With r²SCAN+rVV10, we obtain for PaCa2Tl3S6 (No. 12) an E_above_hull of 0.0 meV atom⁻¹, a cohesive energy of the solid of 4.63 eV per atom, a density ρ of 5.89 g cm⁻³ and a formation energy E_f calculated with spin–orbit coupling (SOC) of -1.535 eV per atom.

Calculations on Mo2NpK3O10 (No. 2) with r²SCAN+U yield an E_above_hull of 0.0 meV atom⁻¹ and a density ρ of 4.14 g cm⁻³.

With DFT-r2SCAN, we obtain for Pd2CaNa2O6 (No. 12) an E_above_hull of 44 meV atom⁻¹, a cohesive energy of the solid of 4.09 eV per atom and a density ρ of 4.74 g cm⁻³.

Calculations on Sr2YBiO6 (Fm-3m) with DFT-r2SCAN yield an E_above_hull of 93 meV atom⁻¹, a cohesive energy of the solid of 5.28 eV per atom, a density ρ of 6.18 g cm⁻³ and a formation energy E_f calculated with spin–orbit coupling (SOC) of -2.530 eV per atom.